LiAc4PtO8 [Cmmm] by DFT (r2SCAN) → total magnetic moment 0.00 μB per formula unit
lead manganite (PbMnO3) [Pnma, orthorhombic] by r2SCAN+U → total magnetic moment 0.00 μB per formula unit
PdPtNi6 [P4/mmm] by LAK → total magnetic moment 5.81 μB per formula unit
Fe3Co2Ni7 [Pmmm, orthorhombic] by DFT-PBE (remark: another spin order may be lower) → total magnetic moment 15.63 μB per formula unit
MgAu2F8 [P21/c, monoclinic] by r2SCAN+rVV10 → total magnetic moment 0.00 μB per formula unit
Hg2CdSeS2 [Cmc21, orthorhombic] by HSE06+D3 → total magnetic moment 0.00 μB per formula unit
LiTa5O13 [Pmc21, orthorhombic] by DFT (r2SCAN) → total magnetic moment 0.00 μB per formula unit
La2MnVO6 [P4/mmm, tetragonal] by vdW-DF-cx (remark: another spin order may be lower) → total magnetic moment 4.79 μB per formula unit
Mn2O3(SeO4) [P-3, trigonal] by r2SCAN+U+rVV10 (remark: the magnetic order is undecided) → total magnetic moment 6.0 μB per formula unit
lithium scandate (LiScO2) [Pnma, orthorhombic] by r2SCAN+rVV10 → total magnetic moment 0.00 μB per formula unit
silica (SiO2) [Ia-3d, cubic] by DFT (r2SCAN) → total magnetic moment 0.00 μB per formula unit
Rb7Mn2I11 [Pc, monoclinic] by r2SCAN+U+rVV10 (remark: the magnetic order is undecided) → total magnetic moment 0.00 μB per formula unit
K3Fe2Br2Cl7 [C2] by r2SCAN+U+rVV10 → total magnetic moment 0.00 μB per formula unit
NaPbSnSbO6 [R3, rhombohedral] by r2SCAN+rVV10 → total magnetic moment 0.00 μB per formula unit
Hg3AsBr3 [P-3m1] by r2SCAN+rVV10 → total magnetic moment 0.00 μB per formula unit
Mn2Fe2N [P4/mmm, tetragonal] by DFT-PBEsol → total magnetic moment 3.02 μB per formula unit
Mn2IrRu2PtAl2 [P-4m2] by hybrid DFT (HSE06) (remark: another spin order may be lower) → total magnetic moment 7.71 μB per formula unit
HfCuSi [Pnma, orthorhombic] by DFT (r2SCAN) → total magnetic moment 0.00 μB per formula unit
KAuCO3 [Pmma] by HSE06+D3 → total magnetic moment 0.00 μB per formula unit
K2AgPdF6 [Fm-3m, cubic] by DFT (r2SCAN) → total magnetic moment 1.0 μB per formula unit
ZnAl2Te4 [I-4] by DFT (r2SCAN) → total magnetic moment 0.00 μB per formula unit
Sc3As2 [Pnma] by DFT (r2SCAN) (remark: the magnetic order is undecided) → total magnetic moment 0.83 μB per formula unit
GdAg24InAl6F48 [P-1, triclinic] by DFT (r2SCAN) (remark: the magnetic order is undecided) → total magnetic moment 7.00 μB per formula unit
tetragonal cobalt(II) selenide [P4/nmm, tetragonal] by DFT-PBE → total magnetic moment 0.09 μB per formula unit
Co9O [P-3m1, trigonal] by DFT-PBE → total magnetic moment 13.33 μB per formula unit
Cu2MnSnO4 [P2/m, monoclinic] by r2SCAN+U → total magnetic moment 0.00 μB per formula unit
Se8IBr [P1, triclinic] by r2SCAN+D4 → total magnetic moment 0.00 μB per formula unit
LaAsSe [P21/m, monoclinic] by r2SCAN+rVV10 → total magnetic moment 0.00 μB per formula unit
Ga3Zr8Si5Te8 [P-4m2] by DFT (r2SCAN) → total magnetic moment 0.00 μB per formula unit
FeNiHf2O6 [R3, rhombohedral] by SCAN (remark: another spin order may be lower) → total magnetic moment 6.0 μB per formula unit
CaNiF5 [Immm, orthorhombic] by CAM-B3LYP → total magnetic moment 0.00 μB per formula unit
FeAlO3 [R3c] by DFT (r2SCAN) → total magnetic moment 0.00 μB per formula unit